Simulation summary

Q: What does r²SCAN+rVV10 give for Li2GdSiN3 (C2/m)?
A: The density is 4.61 g/cm³, the energy above competing phases is 171 meV/atom and the cohesive energy is 5.01 eV/atom.

Task: estimate the r2SCAN result for CuMg2InSe4 (I-42m).
Answer: density 4.43 g/cm³, energy above competing phases 20 meV/atom and cohesive energy 3.47 eV/atom

Q: What does HSE06 give for MgHgZn2Te4 (Ama2)?
A: The density is 5.673 g/cm³, the mean distance to the nearest neighbour is 2.698 Å, the lattice constant a is 8.967 Å, the lattice constant b is 8.972 Å and the lattice constant c is 12.61 Å.

Task: estimate the HSE06 result for BaRaPb2F8 (P4/mmm).
Answer: density 6.714 g/cm³, mean distance to the nearest neighbour 2.624 Å, lattice constant a 6.123 Å, lattice constant c 6.132 Å, mean distance from Ra to its 8 nearest neighbours 2.722 Å and mean distance from Pb to its 8 nearest neighbours 2.609 Å

Task: estimate the r2SCAN result for Cu2Ga3 (P4/mmm).
Answer: density 7.75 g/cm³, cohesive energy 3.30 eV/atom and states at Fermi level 0.278 per eV per atom

Task: estimate the PBEsol result for LiSc4Ru2 (R-3m).
Answer: density 5.026 g/cm³, mean distance to the nearest neighbour 2.692 Å, lattice constant a 4.549 Å, lattice constant c 21.51 Å and mean distance from the Ru site to its 11 nearest neighbours 2.862 Å

Q: What does r2SCAN give for NiO2 (nickel dioxide) (Pnnm)?
A: The density is 5.87 g/cm³, the energy above competing phases is 112 meV/atom and the cohesive energy is 4.20 eV/atom.

Task: estimate the PBEsol result for CrRh4RuAl2 (P4/mmm).
Answer: density 9.629 g/cm³, mean distance to the nearest neighbour 2.618 Å, lattice constant a 3.857 Å, lattice constant c 7.172 Å and mean distance from the Ru site to its 8 nearest neighbours 2.664 Å

Task: estimate the r²SCAN+rVV10 result for amorphous As-Sb-S-Se (26 at.% Sb, 25 at.% S and 18 at.% Se, balance As) (remark: a learned potential made the glass).
Answer: density 4.59 g/cm³

Task: estimate the r2SCAN result for ordered Hf0.75Ti0.25N (Cmmm).
Answer: density 11.92 g/cm³, energy above competing phases 42 meV/atom, cohesive energy 7.25 eV/atom and states at Fermi level 0.35 per eV per atom

Task: estimate the r2SCAN result for MnFe8P (P63/mmc).
Answer: density 7.52 g/cm³, energy above competing phases 76 meV/atom, cohesive energy 4.48 eV/atom and states at Fermi level 0.51 per eV per atom

Q: What does r2SCAN give for AgRh(PO4)2 (P-1)?
A: The density is 4.60 g/cm³.

Q: What does r2SCAN give for amorphous W-Ti (49 at.% Ti, balance W) (remark: a learned potential made the glass)?
A: The density is 11.697 g/cm³, the mean coordination is 12.68, the mean bond length is 2.885 Å and the formation energy is 0.207 eV/atom.

Task: estimate the r²SCAN+rVV10 result for amorphous Hf59Ge22Ta19 oxide (remark: a learned potential made the glass).
Answer: density 7.953 g/cm³, Young's modulus 113.895 GPa, mean coordination of the cations 5.745, mean bond length 2.025 Å and formation energy -3.147 eV/atom

Q: What does r²SCAN+rVV10 give for K4Tl8La4SeS11 (Pm)?
A: The density is 5.25 g/cm³, the energy above competing phases is 36 meV/atom and the cohesive energy is 4.10 eV/atom.

Q: What does r2SCAN give for Sc4SeS2 (R-3m)?
A: The density is 3.87 g/cm³, the energy above competing phases is 33 meV/atom, the cohesive energy is 5.23 eV/atom and the states at Fermi level is 0.46 per eV per atom.

Task: estimate the r2SCAN result for Li7O3 (P4/nmm).
Answer: density 1.75 g/cm³, energy above competing phases 21 meV/atom, cohesive energy 3.72 eV/atom and states at Fermi level 0.05 per eV per atom

Q: What does r2SCAN give for Lu2Co7 (R-3m)?
A: The density is 10.2 g/cm³.

Q: What does r2SCAN give for La4O4Te3 (Amm2)?
A: The density is 6.43 g/cm³.

Q: What does HSE06 give for CsK3AuCl3 (Pm-3m)?
A: The density is 3.057 g/cm³, the mean distance to the nearest neighbour is 3.350 Å, the lattice constant a is 6.699 Å, the mean distance from K to its 6 nearest neighbours is 3.350 Å and the mean distance from Cs to its 6 nearest neighbours is 3.350 Å.

Q: What does r2SCAN give for La2MnIrN4 (P4/mmm)?
A: The density is 8.71 g/cm³, the cohesive energy is 5.65 eV/atom and the states at Fermi level is 0.217 per eV per atom.

Task: estimate the r²SCAN+rVV10 result for amorphous As23Te77.
Answer: density 5.533 g/cm³, mean coordination 2.357, mean bond length 2.732 Å and formation energy 0.122 eV/atom

Task: estimate the HSE06 result for MgCd2Zn3Te6 (P3m1).
Answer: density 5.266 g/cm³, mean distance to the nearest neighbour 2.711 Å, lattice constant a 4.465 Å, lattice constant c 22.12 Å and mean distance from the Cd site to its 4 nearest neighbours 2.804 Å

Q: What does r2SCAN give for Tl2HgSnS4 (I-42m)?
A: The density is 6.74 g/cm³, the energy above competing phases is 16 meV/atom and the cohesive energy is 2.89 eV/atom.
When it is measured, the density is 6.876 g/cm³ (tetragonal, calculated from X-ray cell).

Q: What does r2SCAN give for LiSi2N3 (Cmc21)?
A: The density is 3.00 g/cm³, the energy above competing phases is -108 meV/atom and the cohesive energy is 5.54 eV/atom.

Task: estimate the rVV10 result for DyIBr (P21/m).
Answer: density 5.615 g/cm³, mean distance to the nearest neighbour 3.031 Å, lattice constant a 6.731 Å, lattice constant b 4.333 Å, lattice constant c 7.491 Å and β of the conventional cell 91.21 °

Task: estimate the r2SCAN result for Zn3As2 (zinc arsenide) (P-1).
Answer: density 5.65 g/cm³, energy above competing phases 21 meV/atom and cohesive energy 2.23 eV/atom
Experimentally, Zn3As2 (phase not stated) has a density of 5.53 g/cm³ (300 K).

Q: What does r2SCAN give for MoZn7Ge8As12P4 (P1)?
A: The density is 5.10 g/cm³, the energy above competing phases is 89 meV/atom and the cohesive energy is 3.14 eV/atom.

Q: What does r²SCAN+rVV10 give for amorphous silicon yttrium aluminum oxide (Si0.63Y0.25Al0.12O1.815) (remark: a learned potential made the glass)?
A: The density is 3.09 g/cm³.

Q: What does r²SCAN+rVV10 give for ZrSnO4 (P2/c)?
A: The density is 6.26 g/cm³, the energy above competing phases is 43 meV/atom and the cohesive energy is 6.31 eV/atom.

Q: What does r²SCAN+rVV10 give for amorphous Sb-Te-Ge (35 at.% Te and 22 at.% Ge, balance Sb) (remark: a learned potential made the glass)?
A: The density is 5.83 g/cm³.

Q: What does r2SCAN give for Lu3Si7 (Cmmm)?
A: The density is 6.846 g/cm³, the mean distance to the nearest neighbour is 2.646 Å, the lattice constant a is 3.767 Å, the lattice constant b is 24.42 Å, the lattice constant c is 3.805 Å and the mean distance from the Si site to its 12 nearest neighbours is 2.981 Å.